Crystal; Space group; Case; Theory; Remark; Result
LaMg3(100)/strontium disulfide (001); -; -; r²SCAN+rVV10; -; "closest atomic contact across the interface 2.53 angstrom; interface dipole potential -1.42 eV"
Sc4NiC2Bi; P-6m2; -; r2SCAN; -; "distance between the nearest scandium and carbon atoms 2.26 angstrom; distance between the nearest scandium and nickel atoms 2.68 angstrom; distance between the nearest scandium and bismuth atoms 3.21 angstrom"
Cu2ScInO4; P-3m1; In vacancy (V_In), in the growth limit that most favours this defect; r²SCAN with HSE06 band edges; further charges may be stable; defect formation energy E^f for a mid-gap Fermi level 3.86 eV
CaNi2Cu10; Fmmm; -; r2SCAN; -; "Fermi-level DOS projected onto Ca 3d orbitals (per eV per Ca atom) 0.23; Fermi-level DOS projected onto Ni 3d orbitals (per eV per Ni atom) 0.76; Fermi-level DOS projected onto Cu 3d orbitals (per eV per Cu atom) 0.10"
La2OsSe; R-3m; -; r2SCAN; -; magnetic moment per atom 0.00 μ_B/atom
La3AgO6; P2/m; -; r2SCAN; -; elastic modulus c46 -6.7 GPa
AlLaPt; P4/nmm; -; HSE06; doubtful: it includes the strain energy of another functional's geometry; heat of formation -1.14 eV/atom
Sc2Pt5Ga; Pbam; -; r2SCAN; -; computed SOC-corrected band gap 0.00 eV
SrMgH4; Cmc21; at a temperature of 300 K; r2SCAN; -; "intragranular κ_lat along the a axis (grain size 100 nm) 4.0 W m-1 K-1; κL along b in a single 100 nm grain 1.3 W m-1 K-1; intragranular κ_lat along the c axis (grain size 100 nm) 1.9 W m-1 K-1"
AsSBr; P-1; -; vdW-DF3-opt2; -; frequency of the lowest Γ-point optical mode (negative values denote imaginary frequencies) 59.75 cm-1
K3RuH7; Fmm2; -; r2SCAN; -; "n(K 3p) per atom summed over filled states 6.0; normalized first moment of the occupied K 3p projected density of states about the VBM -13.80 eV; n(Ru 4d) per atom summed over filled states 7.5; normalized first moment of the occupied Ru 4d projected density of states about the VBM -1.60 eV; n(H 1s) per atom summed over filled states 1.3; normalized first moment of the occupied H 1s projected density of states about the VBM -2.78 eV"
AgZnPO4; P21; C on O's site, site 2a at 0.33 0.47 0.16; HSE06; -; "transition level ε(1−/2−) measured from the VBM 3.24 eV; transition level ε(1−/2−) measured down from the CBM 0.65 eV"